Computed values

When Nb6 Ni1 Ru1 (I4/mmm, #139) is calculated with r2SCAN, the CIE L* is 85, the a* value is -1, the b* is 6 and the CIELAB chroma C* is 6.
When La2Pd4GaP3 (P-4m2) is calculated with r2SCAN, the CIE L* is 70, the a* value is 4, the b* is -1 and the CIELAB chroma C* is 4.
When Sc1 Sn4 Sr2 Zn3 (P-4m2, #115) is calculated with r2SCAN, the CIE L* is 76, the a* value is 0.00, the b* is 2 and the CIELAB chroma C* is 2.
We ran r²SCAN+rVV10 on Bi2 Hg1 Sn1 (R-3m, #166) and found that its CIE L* is 95, its a* value is 0.00, its b* is 0.00 and its CIELAB chroma C* is 0.00.
We ran r2SCAN on Au1 Pd2 Sn2 (P-3m1, #164) and found that its CIE L* is 84, its a* value is -2, its b* is 1 and its CIELAB chroma C* is 3.
When Eu3Pt7B2 (R-3m) is calculated with r2SCAN, the CIE L* is 79, the a* value is 4 and the CIELAB chroma C* is 6.
When B2 Ca1 Ru2 (C2/c, #15) is calculated with r2SCAN, the CIE L* is 73, the a* value is 1, the b* is 0.00 and the CIELAB chroma C* is 1.
When ordered In0.6Ga0.4 (C2/c, #15) is calculated with r2SCAN, the CIE L* is 93, the a* value is 0.00, the b* is 0.00 and the CIELAB chroma C* is 0.00.
We ran r2SCAN on Ca1 Sn1 (I4/mmm, #139) and found that its CIE L* is 77, its a* value is 3, its b* is 5 and its CIELAB chroma C* is 5.
We ran r2SCAN on Bi1 Rh2 Se2 (P2_1/m, #11) and found that its CIE L* is 77, its a* value is -1, its b* is 5 and its CIELAB chroma C* is 5.
We ran r2SCAN on Ru2MoGa (Fm-3m) and found that its CIE L* is 81, its a* value is 0.00, its b* is -4 and its CIELAB chroma C* is 4.
We ran r2SCAN on As3 Ca2 Cu2 (Cmcm, #63) and found that its CIE L* is 62, its a* value is -3, its b* is -11 and its CIELAB chroma C* is 11.
When Au1 Rh1 Sc1 (P6_3/mmc, #194) is calculated with r2SCAN, the CIE L* is 80, the a* value is 1, the b* is 1 and the CIELAB chroma C* is 2.
When Cu1 Pd4 Zn5 (P4/mmm, #123) is calculated with r2SCAN, the CIE L* is 83, the a* value is 3, the b* is 11 and the CIELAB chroma C* is 12.
We ran r2SCAN on Al2 Au1 Tc1 (P4/mmm, #123) and found that its CIE L* is 73, its a* value is 3, its b* is 15 and its CIELAB chroma C* is 16.
When Cs4K3BaCl8 (R-3m) is calculated with r²SCAN+rVV10, the CIE L* is 19, the a* value is -1, the b* is -7 and the CIELAB chroma C* is 7.
When C2 Nb1 V2 (R-3m, #166) is calculated with r2SCAN, the CIE L* is 79, the a* value is 2, the b* is 2 and the CIELAB chroma C* is 3.
When Al3 Ba2 Pd4 (Cmce, #64) is calculated with r2SCAN, the CIE L* is 75, the a* value is 3, the b* is 3 and the CIELAB chroma C* is 4.
We ran r2SCAN on Y6Rh5Cu (Cmmm) and found that its CIE L* is 73, its a* value is 7, its b* is 11 and its CIELAB chroma C* is 14.
When Ta6AlSn (Pm-3) is calculated with r2SCAN, the CIE L* is 80, the a* value is -2, the b* is 3 and the CIELAB chroma C* is 4.
We ran r2SCAN on In1 Ir2 Ti2 (P4/mbm, #127) and found that its CIE L* is 80, its a* value is -2, its b* is 3 and its CIELAB chroma C* is 3.
When Sm-type holmium is calculated with r2SCAN, the CIE L* is 78, the a* value is 2, the b* is 0.00 and the CIELAB chroma C* is 2.
We ran r2SCAN on Ca5 In2 (R-3m, #166) and found that its CIE L* is 77, its a* value is 0.00, its b* is 5 and its CIELAB chroma C* is 5.
We ran r2SCAN on Cu1 Fe1 Ga1 Ti1 (F-43m, #216) and found that its CIE L* is 73, its a* value is 1, its b* is -2 and its CIELAB chroma C* is 3.